Simulation summary

Crystal, Space group, Case, Theory, Remark, Magnetic moment [μB/atom]
rhombohedral Tl2CdIn3F12, R-3m, -, r²SCAN, -, 0.0
tetragonal Tl2MnCl4, I4/mmm, -, r2SCAN+rVV10, -, 0.0
tetragonal Pt4CoAl5, P4/mmm, applied [001]–[100] shear of +1.5%, GGA-PBEsol, -, 0.1
PuO, R-3m, +1.6% uniaxial strain along [1-100], GGA-PBEsol, -, 0.0
orthorhombic Mn2VO4(OH), Pnma, -, r2SCAN+U, -, 0.0
CuMoO4-III, P-1, -, r²SCAN, -, 0.0
rhombohedral FeIr(BO3)2, R-3, -, r2SCAN+U, -, 0.0
tetragonal Sr2MnPd4As3, P-4m2, -, r²SCAN, -, 0.0
Dy2InTe, Cmcm, -, r2SCAN+rVV10, 4f moments left out, 0.0
tetragonal VGeO4, I-4, -, HSE, -, 0.2
tetragonal V4FeGe3, I4/mcm, -, r²SCAN, -, 0.4
tetragonal CuCdF4, I4/mcm, -, r2SCAN+U, -, 0.0